Calculations on the (0001) surface of Sc6ReO12 (R-3) with r2SCAN+rVV10 yield a surface electron affinity (semilocal DFT) of 4.09 eV and a surface ionization potential (semilocal DFT) of 4.66 eV. With r²SCAN, we obtain for Ba<sub>3</sub>Cu<sub>2</sub>HgO<sub>6</sub> (P4/mmm) an E<sub>hull</sub> of 20 meV/atom, an E<sub>coh</sub> of 4.44 eV/atom, a density ρ of 6.73 g cm⁻³ and a heat of formation with spin-orbit effects included of -1.825 eV/atom. Calculations on Ti4Co2Al5 (P2/m) with r²SCAN yield a C44 of 91.2 GPa, a C55 of 74.3 GPa, a C66 of 91.6 GPa, a C15 of -19.6 GPa, a C25 of 7.8 GPa and a C35 of 9.8 GPa. Calculations on TiTaMnRu (F-43m) with r²SCAN yield a shear modulus of elasticity of 118 GPa, a tensile modulus of 305 GPa, a Poisson's ratio of 0.29, a density ρ of 11.1 g cm⁻³, a bulk modulus B of 241 GPa and an elastic anisotropy (universal index) of 0.45. With r²SCAN, we obtain for SrCu<sub>7</sub>F<sub>12</sub> (Im-3) a F local moment of 0.04 μ_B. Calculations on LaGa(PO<sub>4</sub>)<sub>2</sub> (P-3) with r²SCAN yield a C15 of 2.0 GPa. With r²SCAN, we obtain for Rb<sub>6</sub>Si<sub>10</sub>O<sub>23</sub> (Amm2) a Kurtz–Perry effective second-harmonic generation coefficient d<sub>KP</sub> of 0.43 pm/V, a maximum second-order NLO coefficient d for co-polarized fundamental and SH waves of 0.64 pm/V and a Miller's delta of 0.167 pm/V. Calculations on TaNbC<sub>2</sub> (R-3m) with r²SCAN yield an average Bader volume of Ta of 10.6 Å³, an average Bader volume of Nb of 10.9 Å³ and an average Bader volume of C of 11.6 Å³. Calculations on Sr<sub>11</sub>LaFe<sub>6</sub>Mo<sub>6</sub>O<sub>36</sub> (P1) with r2SCAN+U yield a magnetization M of 0.1 Bohr magnetons per atom. With PBEsol, we obtain for GaTaO4 (I41md) a c<sub>13</sub> of 159.9 GPa, a c<sub>33</sub> of 412.4 GPa, a c<sub>44</sub> of 99.16 GPa, a Hill-averaged Poisson ratio of 0.304, a polycrystalline P-wave velocity of 6.665 km/s and a transverse elastic wave velocity in the polycrystal of 3.540 km/s. With r2SCAN+U, we obtain for Na<sub>3</sub>Co(AsO<sub>4</sub>)(CO<sub>3</sub>) (P2<sub>1</sub>) a density-of-states mass of conduction electrons of 12 mₑ, a N<sub>c</sub> at 300 K of 1e+21 per cm³, a splitting between the lowest CB and the next like-spin CB of 0.00 eV, a valence-band density-of-states effective mass of 19 mₑ, a N<sub>v</sub> at 300 K of 2e+21 per cm³ and a separation of the two highest valence bands in the VBM spin channel of 0.03 eV. Calculations on KHSO<sub>5</sub>·H<sub>2</sub>O (C2/c) with r2SCAN+rVV10 yield a V/N of 11 A^3/atom. With r2SCAN+U, we obtain for CoMn<sub>3</sub>O<sub>4</sub> (Amm2) a ΔE<sub>f</sub> of -1.7 eV/atom. Calculations on the (110) face of Ba<sub>4</sub>Cu<sub>3</sub>Ge<sub>20</sub> (Pm-3n) (half a layer of BaCu termination above Ge) with r²SCAN yield a work function φ of 4.0 eV. Calculations on SrMg<sub>2</sub>V<sub>2</sub>O<sub>8</sub> (I4<sub>1</sub>cd) with r²SCAN (remark: signs depend on the cell's orientation) yield an electrooptic constant r<sub>33</sub> of 0.66 pm/V, an electrooptic constant r<sub>13</sub> of -0.18 pm/V and an electrooptic constant r<sub>51</sub> of 0.17 pm/V. Calculations on Pt2AlCrO8 (Immm) with r²SCAN yield a CIE L* of 54, a redness (a*) of -1, a yellowness (b*) of -4 and a CIELAB chroma C* of 4. With r²SCAN, we obtain for SrGaAsO (P63mc) (remark: signs depend on the cell's orientation) an electrooptic constant r<sub>33</sub> of 1.84 pm/V, an electrooptic constant r<sub>51</sub> of 1.12 pm/V and an electrooptic constant r<sub>13</sub> of 0.41 pm/V. Calculations on Ba<sub>2</sub>SbTaO<sub>6</sub> (C2/m) with MS2 (remark: doubtful) yield a hole effective mass (harmonic mean over directions) of 0.327 mₑ. Calculations on TlCa₃N (Pm3̄m, #221) with r²SCAN yield a bare intraband plasma frequency ħω_p of 3.78 eV, a lowest-energy plasmon of 7.45 eV, a solar absorptivity of the opaque material of 60 %, a luminous transmittance of a 10 nm thick film of 60 % and a ⟨ε<sub>2</sub>^inter⟩ (800–2500 nm) of 9.7. With r²SCAN, we obtain for lead zinc tungstate (I4/m) a ΔE<sub>f</sub> of -1.8 eV/atom. With r²SCAN, we obtain for Zn<sub>2</sub>MnS<sub>3</sub> (Cc) (at a temperature of 300 K) a phonon thermal conductivity of 22 W/(m K), a k<sub>L</sub> (no isotope scattering) of 23 W/(m K), a lattice thermal conductivity at a crystallite size of 100 nm of 7.5 W/(m K), a lattice thermal diffusivity α<sub>L</sub> of 12 mm²/s, a constant-volume heat capacity of 1.86 MJ/(m³ K) and a C<sub>v</sub>-weighted anharmonic phonon linewidth as % of frequency of 1.8. With r2SCAN+rVV10, we obtain for zirconium tetrachloride (P2/c) a C11 of 21.8 GPa, a C12 of 7.0 GPa, a C13 of 6.6 GPa, a C22 of 21.3 GPa, a C23 of 7.7 GPa and a C33 of 37.8 GPa. Calculations on Ta5B6 (Cmmm) with Eliashberg theory (on r2SCAN's linear response, with PBEsol's spin-orbit correction) yield a γ (r2SCAN, with SOC correction if any) of 8.20 mJ/(mol K²), an anisotropic Eliashberg T<sub>c</sub> (r2SCAN, with any spin-orbit correction) of 0.2 K, a λ of 0.35, a superconducting transition temperature from isotropic Eliashberg theory of 0.0 K, a λ × mean-squared phonon energy from r2SCAN (SOC correction included, if any) of 681 meV² and an ω<sub>log</sub> (r2SCAN, with any SOC correction) of 29.9 meV. With r2SCAN+rVV10, we obtain for Cs<sub>2</sub>Sn<sub>2</sub>O<sub>3</sub> (Pnma) an O a-axis RMS displacement at 298 K of 0.164 Å, an rms displacement of O along the b axis at 298 K of 0.119 Å and an O c-axis RMS displacement at 298 K of 0.144 Å.